First-principles data

tetragonal Y₂ScMgC (space group P4/mmm)
functional: DFT-r2SCAN
EFG tensor eigenvalue Vzz for Y: -18.6 ×10²¹ V/m²
ηQ(Y): 0.11
EFG tensor eigenvalue Vzz for Sc: -12.5 ×10²¹ V/m²
ηQ(Sc): 0.00
unsigned quadrupole coupling constant (QCC) of Sc: 66.4 MHz
frequency of the uppermost Sc NQR line: 14.2 MHz

rhombohedral Na₂Ag₃Cd (space group R-3m)
functional: DFT-r2SCAN
EFG tensor eigenvalue Vzz for Na: -0.03 ×10²¹ V/m²
EFG tensor eigenvalue Vzz for Ag: -9.56 ×10²¹ V/m²
ηQ(Ag): 0.09
EFG tensor eigenvalue Vzz for Cd: -13.1 ×10²¹ V/m²
ηQ(Cd): 0.01

tetragonal Ba₂PaZrO₆ (space group P4/mmm)
functional: DFT-r2SCAN
EFG tensor eigenvalue Vzz for Ba: 1.44 ×10²¹ V/m²
ηQ(Ba): 0.00
unsigned quadrupole coupling constant (QCC) of Ba: 8.22 MHz
frequency of the uppermost Ba NQR line: 4.11 MHz
EFG tensor eigenvalue Vzz for Zr: -7.41 ×10²¹ V/m²
ηQ(Zr): 0.00

tetragonal ThNi₂B₂C (space group I4/mmm)
functional: DFT-r2SCAN
EFG tensor eigenvalue Vzz for C: -1.37 ×10²¹ V/m²
ηQ(C): 0.00

tetragonal Li₂BaPa₂O₇ (space group I4/mmm)
functional: DFT-r2SCAN
EFG tensor eigenvalue Vzz for Li: 0.24 ×10²¹ V/m²
ηQ(Li): 0.00
unsigned quadrupole coupling constant (QCC) of Li: 0.228 MHz
frequency of the uppermost Li NQR line: 0.114 MHz
EFG tensor eigenvalue Vzz for Ba: -1.98 ×10²¹ V/m²
ηQ(Ba): 0.00

orthorhombic CaAu₂Si (space group Cmcm)
functional: DFT-r2SCAN
EFG tensor eigenvalue Vzz for Ca: -1.04 ×10²¹ V/m²
ηQ(Ca): 0.47
unsigned quadrupole coupling constant (QCC) of Ca: 1.03 MHz
frequency of the uppermost Ca NQR line: 0.215 MHz
EFG tensor eigenvalue Vzz for Si: -0.68 ×10²¹ V/m²
ηQ(Si): 0.49

LaPO4 (space group Pnma)
functional: DFT-r2SCAN
EFG tensor eigenvalue Vzz for La: 12.7 ×10²¹ V/m²
ηQ(La): 0.72
unsigned quadrupole coupling constant (QCC) of La: 63.3 MHz
frequency of the uppermost La NQR line: 12.8 MHz
EFG tensor eigenvalue Vzz for P: 1.51 ×10²¹ V/m²
ηQ(P): 0.09

hexagonal Gd₂Zn₆Ge₃ (space group P-62m)
functional: DFT-r2SCAN
EFG tensor eigenvalue Vzz for Gd: -5.55 ×10²¹ V/m²
ηQ(Gd): 0.00
unsigned quadrupole coupling constant (QCC) of Gd: 170 MHz
frequency of the uppermost Gd NQR line: 85.2 MHz
EFG tensor eigenvalue Vzz for Ge: 3.70 ×10²¹ V/m²
ηQ(Ge): 0.32

orthorhombic CrFe (space group Cmme)
functional: DFT-r2SCAN
EFG tensor eigenvalue Vzz for Cr: 0.75 ×10²¹ V/m²
ηQ(Cr): 0.79
unsigned quadrupole coupling constant (QCC) of Cr: 2.73 MHz
frequency of the uppermost Cr NQR line: 1.50 MHz
EFG tensor eigenvalue Vzz for Fe: 1.01 ×10²¹ V/m²
ηQ(Fe): 0.44

YAgO3 (space group Pbcm)
functional: DFT-r2SCAN
EFG tensor eigenvalue Vzz for Y: 6.59 ×10²¹ V/m²
ηQ(Y): 0.68
EFG tensor eigenvalue Vzz for Ag: 1.71 ×10²¹ V/m²
ηQ(Ag): 0.07

monoclinic Sc₈PtCu₂ (space group C2/m)
functional: DFT-r2SCAN
EFG tensor eigenvalue Vzz for Cu: -4.12 ×10²¹ V/m²
ηQ(Cu): 0.39
unsigned quadrupole coupling constant (QCC) of Cu: 21.9 MHz
frequency of the uppermost Cu NQR line: 11.2 MHz

rhombohedral RbBiBe₂Cl₈ (space group R-3)
functional: r²SCAN+rVV10
EFG tensor eigenvalue Vzz for Rb: 1.96 ×10²¹ V/m²
ηQ(Rb): 0.00
unsigned quadrupole coupling constant (QCC) of Rb: 6.31 MHz
frequency of the uppermost Rb NQR line: 3.16 MHz
EFG tensor eigenvalue Vzz for Bi: -1.03 ×10²¹ V/m²
ηQ(Bi): 0.00